1. rhombohedral BiS$_2$Tl [R-3m, No. 166], at 300 K: r2SCAN+rVV10 upper cut-off frequency enclosing 50% of the integrated spectral thermal conductivity κ(ω) 36 cm^-1, upper cut-off frequency enclosing 90% of the integrated spectral thermal conductivity κ(ω) 161 cm^-1
2. La$_2$O$_7$Sn$_2$ pyrochlore, at 300 K: DFT (r2SCAN) upper cut-off frequency enclosing 50% of the integrated spectral thermal conductivity κ(ω) 51 cm^-1, upper cut-off frequency enclosing 90% of the integrated spectral thermal conductivity κ(ω) 165 cm^-1
3. tetragonal Hf$_2$La$_2$O$_5$Se$_2$ [I4/mmm, No. 139], at 600 K: DFT (r2SCAN) upper cut-off frequency enclosing 50% of the integrated spectral thermal conductivity κ(ω) 61 cm^-1, upper cut-off frequency enclosing 90% of the integrated spectral thermal conductivity κ(ω) 273 cm^-1
4. orthorhombic CCe$_2$ClN$_3$ [Cmmm, No. 65], at 600 K: DFT (r2SCAN) upper cut-off frequency enclosing 50% of the integrated spectral thermal conductivity κ(ω) 58 cm^-1, upper cut-off frequency enclosing 90% of the integrated spectral thermal conductivity κ(ω) 173 cm^-1
5. Ba2SrSi6O12N2 [P-3], at 300 K: DFT (r2SCAN) upper cut-off frequency enclosing 50% of the integrated spectral thermal conductivity κ(ω) 59 cm^-1, upper cut-off frequency enclosing 90% of the integrated spectral thermal conductivity κ(ω) 460 cm^-1
6. cubic CaIn$_2$Mg [Fm-3m, No. 225], at 300 K: DFT (r2SCAN) upper cut-off frequency enclosing 50% of the integrated spectral thermal conductivity κ(ω) 47 cm^-1, upper cut-off frequency enclosing 90% of the integrated spectral thermal conductivity κ(ω) 85 cm^-1
7. triclinic Na$_2$Mg(SeO$_4$)$_2$·2H$_2$O [P-1, No. 2], at 300 K: DFT (r2SCAN) upper cut-off frequency enclosing 50% of the integrated spectral thermal conductivity κ(ω) 58 cm^-1, upper cut-off frequency enclosing 90% of the integrated spectral thermal conductivity κ(ω) 186 cm^-1
8. tetragonal As$_4$Hg$_2$SiSn [I-4, No. 82], at 600 K: r2SCAN+rVV10 upper cut-off frequency enclosing 50% of the integrated spectral thermal conductivity κ(ω) 36 cm^-1, upper cut-off frequency enclosing 90% of the integrated spectral thermal conductivity κ(ω) 93 cm^-1
9. orthorhombic FeO$_6$Y$_3$ [Cmc2$_1$, No. 36], at 600 K: r2SCAN+U upper cut-off frequency enclosing 50% of the integrated spectral thermal conductivity κ(ω) 68 cm^-1, upper cut-off frequency enclosing 90% of the integrated spectral thermal conductivity κ(ω) 192 cm^-1
10. trigonal AlBiO$_6$Rh [P-31c, No. 163], at 300 K: DFT (r2SCAN) upper cut-off frequency enclosing 50% of the integrated spectral thermal conductivity κ(ω) 69 cm^-1, upper cut-off frequency enclosing 90% of the integrated spectral thermal conductivity κ(ω) 162 cm^-1
11. double perovskite GeLa$_2$MgO$_6$, at 300 K: DFT (r2SCAN) upper cut-off frequency enclosing 50% of the integrated spectral thermal conductivity κ(ω) 84 cm^-1, upper cut-off frequency enclosing 90% of the integrated spectral thermal conductivity κ(ω) 431 cm^-1
12. monoclinic Ba$_2$MgN$_4$Re [P2$_1$/m, No. 11], at 600 K: DFT (r2SCAN) upper cut-off frequency enclosing 50% of the integrated spectral thermal conductivity κ(ω) 44 cm^-1, upper cut-off frequency enclosing 90% of the integrated spectral thermal conductivity κ(ω) 122 cm^-1
13. rhombohedral Ba$_3$O$_6$W [R-3, No. 148], at 600 K: DFT (r2SCAN) upper cut-off frequency enclosing 50% of the integrated spectral thermal conductivity κ(ω) 35 cm^-1, upper cut-off frequency enclosing 90% of the integrated spectral thermal conductivity κ(ω) 115 cm^-1
14. rhombohedral Cu$_3$STe$_3$V [R3m, No. 160], at 300 K: DFT (r2SCAN) upper cut-off frequency enclosing 50% of the integrated spectral thermal conductivity κ(ω) 37 cm^-1, upper cut-off frequency enclosing 90% of the integrated spectral thermal conductivity κ(ω) 63 cm^-1
15. tetragonal BiIn$_2$Se$_4$ [P4/nnc, No. 126], at 600 K: r2SCAN+rVV10 upper cut-off frequency enclosing 50% of the integrated spectral thermal conductivity κ(ω) 23 cm^-1, upper cut-off frequency enclosing 90% of the integrated spectral thermal conductivity κ(ω) 78 cm^-1
16. Al1 Bi2 Ni1 O6 [R3], absolute temperature 300 K: r2SCAN+U upper cut-off frequency enclosing 50% of the integrated spectral thermal conductivity κ(ω) 48 cm^-1, upper cut-off frequency enclosing 90% of the integrated spectral thermal conductivity κ(ω) 112 cm^-1
17. orthorhombic LaO$_3$Pt [Pbcm, No. 57], at 600 K: DFT (r2SCAN) upper cut-off frequency enclosing 50% of the integrated spectral thermal conductivity κ(ω) 52 cm^-1, upper cut-off frequency enclosing 90% of the integrated spectral thermal conductivity κ(ω) 224 cm^-1
18. SiSeS [P21/c], at 300 K: r2SCAN+rVV10 upper cut-off frequency enclosing 50% of the integrated spectral thermal conductivity κ(ω) 44 cm^-1, upper cut-off frequency enclosing 90% of the integrated spectral thermal conductivity κ(ω) 181 cm^-1
19. Zr3O [R32], at 300 K: DFT (r2SCAN) upper cut-off frequency enclosing 50% of the integrated spectral thermal conductivity κ(ω) 80 cm^-1, upper cut-off frequency enclosing 90% of the integrated spectral thermal conductivity κ(ω) 143 cm^-1
20. monoclinic FeSe$_4$V$_2$ [Cm, No. 8], at 300 K: DFT (r2SCAN) upper cut-off frequency enclosing 50% of the integrated spectral thermal conductivity κ(ω) 53 cm^-1, upper cut-off frequency enclosing 90% of the integrated spectral thermal conductivity κ(ω) 130 cm^-1
21. monoclinic Al$_4$CuInSe$_8$ [C2, No. 5], at 600 K: DFT (r2SCAN) upper cut-off frequency enclosing 50% of the integrated spectral thermal conductivity κ(ω) 33 cm^-1, upper cut-off frequency enclosing 90% of the integrated spectral thermal conductivity κ(ω) 56 cm^-1
22. tetragonal AgAlIn$_4$Te$_8$ [P-42m, No. 111], at 600 K: r2SCAN+rVV10 upper cut-off frequency enclosing 50% of the integrated spectral thermal conductivity κ(ω) 23 cm^-1, upper cut-off frequency enclosing 90% of the integrated spectral thermal conductivity κ(ω) 53 cm^-1
23. MnCu3 [Pm-3m], at 300 K: DFT (r2SCAN) upper cut-off frequency enclosing 50% of the integrated spectral thermal conductivity κ(ω) 103 cm^-1, upper cut-off frequency enclosing 90% of the integrated spectral thermal conductivity κ(ω) 165 cm^-1
24. FeNbO4 [C2/m], at 600 K: r2SCAN+U upper cut-off frequency enclosing 50% of the integrated spectral thermal conductivity κ(ω) 72 cm^-1, upper cut-off frequency enclosing 90% of the integrated spectral thermal conductivity κ(ω) 324 cm^-1
25. NiGe(BO3)2 [R-3], at 600 K: r2SCAN+U upper cut-off frequency enclosing 50% of the integrated spectral thermal conductivity κ(ω) 121 cm^-1, upper cut-off frequency enclosing 90% of the integrated spectral thermal conductivity κ(ω) 281 cm^-1
26. trigonal BaO$_6$Ta$_2$ [P-31m, No. 162], at 300 K: DFT (r2SCAN) upper cut-off frequency enclosing 50% of the integrated spectral thermal conductivity κ(ω) 56 cm^-1, upper cut-off frequency enclosing 90% of the integrated spectral thermal conductivity κ(ω) 222 cm^-1
27. trigonal Ag$_2$P$_2$Th [P-3m1, No. 164], at 300 K: DFT (r2SCAN) upper cut-off frequency enclosing 50% of the integrated spectral thermal conductivity κ(ω) 48 cm^-1, upper cut-off frequency enclosing 90% of the integrated spectral thermal conductivity κ(ω) 112 cm^-1
28. monoclinic B$_2$Ba$_2$CaO$_6$ [C2/m, No. 12], at 600 K: DFT (r2SCAN) upper cut-off frequency enclosing 50% of the integrated spectral thermal conductivity κ(ω) 54 cm^-1, upper cut-off frequency enclosing 90% of the integrated spectral thermal conductivity κ(ω) 262 cm^-1
29. Ba2InBiO [P21/m], at 300 K: r2SCAN+rVV10 upper cut-off frequency enclosing 50% of the integrated spectral thermal conductivity κ(ω) 31 cm^-1, upper cut-off frequency enclosing 90% of the integrated spectral thermal conductivity κ(ω) 83 cm^-1
30. orthorhombic Nd$_4$O$_4$Se$_3$ [Amm2, No. 38], at 600 K: DFT (r2SCAN) upper cut-off frequency enclosing 50% of the integrated spectral thermal conductivity κ(ω) 54 cm^-1, upper cut-off frequency enclosing 90% of the integrated spectral thermal conductivity κ(ω) 316 cm^-1
31. tetragonal AlCuGeS$_4$ [I-4, No. 82], at 300 K: DFT (r2SCAN) upper cut-off frequency enclosing 50% of the integrated spectral thermal conductivity κ(ω) 40 cm^-1, upper cut-off frequency enclosing 90% of the integrated spectral thermal conductivity κ(ω) 70 cm^-1
32. Sr4Te3Se [P2/c], at 300 K: r2SCAN+rVV10 upper cut-off frequency enclosing 50% of the integrated spectral thermal conductivity κ(ω) 48 cm^-1, upper cut-off frequency enclosing 90% of the integrated spectral thermal conductivity κ(ω) 91 cm^-1